crystal; symmetry; theory; result
WSTe; F-43m, no. 216; SevenNet-0 (machine-learned potential); unit cell volume (48 atoms) 1133 Å³
lithium barium fluoride Li3Ba2F7; P-421m, no. 113; r2SCAN; "unit cell volume 362.9 Å³; number of atoms in the cell 24"
C12H4Br4O2; P21/c, no. 14; rVV10; unit cell volume (44 atoms) 628.3 Å³
A15 V3Al; -; r2SCAN; "unit cell volume 109.6 Å³; number of atoms in the cell 8"
BiTeCl; P63mc; MACE-MPA-0+D3(BJ) (machine-learned potential); "unit cell volume 195.6 Å³; number of formula units Z 2"
Al4P3Sb; Pmm2; PET-OMat-S (machine-learned potential); "unit cell volume 183.0 Å³; number of atoms in the cell 8"
lithium silver bismuth chloride LiAg2BiCl6; R3, no. 146; WC; unit cell volume (hexagonal axes, Z = 3) 701.2 Å³
bcc Bi; -; r2SCAN+D3(BJ); "unit cell volume (2 atoms) 60.73 Å³; volume per atom 30.37 Å³"
MgSiP2O8; Amm2, no. 38; r2SCAN; "unit cell volume 242.7 Å³; number of atoms in the cell 24"
NaY(CO3)2; P-31c, no. 163; r2SCAN; unit cell volume (20 atoms) 240.8 Å³
NaPSe2; R-3m, no. 166; PET-OMat-S (machine-learned potential); "unit cell volume (hexagonal axes) 265.6 Å³; number of atoms in the cell 12"
intermetallic Mo2RuNi; Pmmm, no. 47; HSE06; "unit cell volume 54.41 Å³; number of formula units Z 1"